| Crystal | Symmetry | System | Theory | Remark | Result |
|---|---|---|---|---|---|
| Ti2Mn2RhIrGe2 | P-4m2 | - | DFT (r2SCAN) | - | elastic tensor component C11 388 GPa; elastic tensor component C12 151 GPa; elastic tensor component C13 153 GPa; elastic tensor component C33 386 GPa; elastic tensor component C44 118 GPa; elastic tensor component C66 116 GPa |
| FeInO | P4/mmm | - | r2SCAN+rVV10 | - | N(EF) 0.38 per eV per atom |
| CuTaTe3 | Pnma | - | r2SCAN+rVV10 | - | average partial charge on copper by Bader partitioning 0.10 e; average partial charge on tantalum by Bader partitioning 1.42 e; average partial charge on tellurium by Bader partitioning -0.51 e |
| HfAgAu | I4mm | - | DFT (r2SCAN) | - | absorption cross section per unit volume of a small sphere in water from 400 to 700 nm 13 μm²/μm³; absorption cross section per unit volume of a small sphere in water from 700 to 1350 nm 5.3 μm²/μm³ |
| Tl3Np2VS6 | C2/m | - | DFT (r2SCAN) | - | E_form -1.31 eV atom⁻¹ |
| Li2PtO3 | C2/m | at 300 kelvin | DFT (r2SCAN) | - | a-axis lattice thermal conductivity 5.1 W m⁻¹ K⁻¹; lattice thermal conductivity κl in the b direction 4.9 W m⁻¹ K⁻¹; κL along c 3.3 W m⁻¹ K⁻¹ |
| Rh(111) on Li-ended LiAlO2(101) (γ-LiAlO2 structure) | - | - | r2SCAN+rVV10 with HSE06 band edges | - | n-SBH 3.12 eV |
| NiCoPuO6 | P-31c | - | r2SCAN+U | - | E_form -1.65 eV atom⁻¹ |
| RbK2TaSe4 | I-42m | - | MACE-MPA-0 (machine-learned potential) | - | highest Γ-point phonon frequency of the simulation cell 262.2 cm^-1 |
| LaPN2 | C2/c | - | DFT (r2SCAN) | - | lanthanum electric field gradient (Vzz) -5.48 ×10²¹ V/m²; EFG asymmetry parameter η at the La site 0.61; La quadrupolar coupling magnitude 27.3 MHz; highest nuclear quadrupole resonance frequency of lanthanum 5.62 MHz; phosphorus electric field gradient (Vzz) 13.6 ×10²¹ V/m²; EFG asymmetry parameter η at the P site 0.62 |
| FrRb2H3 | P-3m1 | - | r2SCAN+rVV10 | - | shortest Rb–H distance 2.99 angstrom; shortest Fr–H distance 3.17 angstrom |
| Y2HfIr4Ga3 | P-4m2 | - | DFT (r2SCAN) | - | ωp 3.14 eV; √⟨v_F²⟩ 4.13 ×10⁵ m/s; ρλ 21.2 ×10⁻¹⁶ Ω m²; ωp,min 2.12 eV; largest intraband plasma frequency 3.54 eV; resistivity–mean free path product along the best axis 16.6 ×10⁻¹⁶ Ω m² |
| Mn2Co2NiPtGa2 | P-4m2 | - | DFT (r2SCAN) | - | Mn 3d partial density of states at the Fermi level per eV per Mn atom 0.26; Co 3d partial density of states at the Fermi level per eV per Co atom 0.25; Ni 3d partial density of states at the Fermi level per eV per Ni atom 0.16; Pt 5d partial density of states at the Fermi level per eV per Pt atom 0.15; Ga 4s partial density of states at the Fermi level per eV per Ga atom 0.033; Ga 4p partial density of states at the Fermi level per eV per Ga atom 0.20 |
| InAlSe3 | Cc | - | r2SCAN+SOC | - | E_form -0.85 eV atom⁻¹ |
| CeRuIn | C2/m | - | DFT (r2SCAN) | - | reflectivity at 450 nm 45 %; reflectivity at 550 nm 48 %; reflectivity at 633 nm 49 %; reflectivity at 650 nm 49 % |
| Cd14TiTe16 | P-42m | (1 0 4) surface | r2SCAN+rVV10 | may be polar | surface formation energy 0.42 J m⁻² |
| Ga3Al5N8 | P3m1 | - | DFT (r2SCAN) | without LO-TO splitting | highest Γ-point phonon frequency 860 cm^-1 |
| NbCuGa2 | P4/mmm | - | DFT (r2SCAN) | - | interband part of Im ε(ω) at a photon energy of 3 eV 17; interband part of Im ε(ω) at a photon energy of 5 eV 14 |
| Ti3MoCo2 | P4/mmm | - | DFT (r2SCAN) | - | reflectivity at 450 nm 56 %; reflectivity at 550 nm 54 %; reflectivity at 633 nm 56 %; reflectivity at 650 nm 56 % |
| CsKGeF6 | P312 | - | DFT (r2SCAN) | - | K quadrupolar coupling magnitude 4.58 MHz; highest nuclear quadrupole resonance frequency of potassium 2.29 MHz; germanium electric field gradient (Vzz) 0.36 ×10²¹ V/m²; EFG asymmetry parameter η at the Ge site 0.00; Ge quadrupolar coupling magnitude 1.69 MHz; highest nuclear quadrupole resonance frequency of germanium 0.282 MHz |
| Ba7Zr(BO3)6 | R-3 | Ba on Zr's site | r2SCAN with HSE06 band edges | further charges may be stable | unpaired electron count at charge -1 1; unpaired electron count at charge -2 0.00 |
| Ti6TaMo2 | C2/m | - | DFT (r2SCAN) | - | interband part of Im ε(ω) at a photon energy of 3 eV 18; interband part of Im ε(ω) at a photon energy of 5 eV 10 |
| LaZnAsO | R-3m | - | DFT (r2SCAN) | - | CBM effective mass 0.38 m_0 |
| GeSi2N4 | P-3 | - | DFT (r2SCAN) | - | average volume per atom 11.0 Å³/atom |